First-principles data

Formula, Symmetry, Theory, Remark, Result
trigonal Ag3Ga2, P-3m1, GGA-PBEsol, -, cell volume (Z = 1) 88.56 Å³; volume per atom 17.71 Å³
cubic SnV3Ge4, P-43m, r²SCAN, -, cell volume (8 atoms) 194.0 Å³
tetragonal Hf3ZrV4Ge4, I4mm, r²SCAN, -, cell volume 396.2 Å³; number of formula units Z 2
monoclinic YZr2N3, C2/m, r²SCAN, -, cell volume 306.2 Å³; number of atoms in the cell 24
monoclinic Al5PSbAs3, Cm, PET-OMat-S (machine-learned potential), -, cell volume 483.2 Å³; number of atoms in the cell 20; volume per atom 24.16 Å³
orthorhombic CoOCl, Pmmn, r2SCAN+U+rVV10, -, cell volume 93.54 Å³; number of atoms in the cell 6
orthorhombic Be2Mg3O5, Imm2, MACE-MPA-0+D3(BJ) (machine-learned potential), -, cell volume 192.6 Å³; number of formula units Z 2
LaY3GePTe2, Pm, GGA-PBEsol, -, cell volume (8 atoms) 214.9 Å³; volume per atom 26.87 Å³
tetragonal FrTl2Cl3, I4/mmm, PET-MAD-S 1.6 (machine-learned potential), -, cell volume 450.4 Å³; number of atoms in the cell 12; volume per atom 37.53 Å³
tetragonal CrPt2Zn, P4/mmm, GGA-PBEsol, -, cell volume 55.12 Å³; number of atoms in the cell 4
orthorhombic Ca3LaGaSb4, Immm, r²SCAN, -, cell volume 1152 Å³; number of atoms in the cell 36
tetragonal Cu2CdSiSe4, I-42m, optB86b-vdW+U, -, cell volume 363.0 Å³; number of formula units Z 2
cubic double perovskite Ba2ScTaO6, -, PET-OMAD-S+D3(BJ) (machine-learned potential), -, cell volume 540.6 Å³; number of atoms in the cell 40
hexagonal ZnC6, P6/mmm, r2SCAN+rVV10, -, cell volume (7 atoms) 102.5 Å³
monoclinic La4H11F, Cm, r2SCAN+D3(BJ), -, cell volume 391.5 Å³; number of atoms in the cell 32
B2 CoFe, Pm-3m, GGA-PBEsol, -, cell volume 22.00 Å³; number of atoms in the cell 2; volume per atom 11.00 Å³
monoclinic MgSiN2, Cm, GGA-PBEsol, -, cell volume (Z = 4) 170.8 Å³; volume per atom 10.68 Å³
trigonal LiTiO(BO3), P3c1, r²SCAN, -, cell volume 160.9 Å³; number of formula units Z 2
trigonal Ta2Hf3VC3, P3m1, PET-OMAD-S (machine-learned potential), -, cell volume 128.3 Å³; number of formula units Z 1; volume per atom 14.25 Å³
Nd3NiGa10, Pmmm, r²SCAN, -, cell volume (14 atoms) 273.8 Å³
triclinic Sc2TiO5, P1, r²SCAN, -, cell volume (32 atoms) 400.0 Å³
cubic CuFe2Si, Fm-3m, BEEF-vdW, -, cell volume (16 atoms) 178.6 Å³; volume per atom 11.16 Å³
trigonal Co2AlGe2, P3m1, r²SCAN, -, cell volume (Z = 1) 65.55 Å³; volume per atom 13.11 Å³
beta-FeSO4, -, revPBE+D3, D3 may have made this false, cell volume (Z = 4) 287.8 Å³
orthorhombic MgHg2Te3, Cmc21, GGA-PBEsol, -, cell volume (24 atoms) 818.8 Å³
monoclinic InGaAlPAs2, Cm, r²SCAN, -, cell volume 284.2 Å³; number of atoms in the cell 12
tetragonal Ta5NbSi4, P4/m, PET-OMat-S (machine-learned potential), -, cell volume 159.1 Å³; number of formula units Z 1; volume per atom 15.91 Å³
monoclinic AgBi3O6, P2/m, GGA-PBEsol, -, cell volume (Z = 1) 150.5 Å³
cubic La2Pt2O7, Fd-3m, HSE, -, cell volume 1154 Å³; number of atoms in the cell 88
orthorhombic CaYGe2, Amm2, TPSS, -, cell volume 186.4 Å³; number of atoms in the cell 8
rock salt LaS, -, SCAN, -, cell volume (8 atoms) 203.6 Å³
CsHgScTeSe2, Cmcm, HSEsol, -, cell volume (24 atoms) 755.3 Å³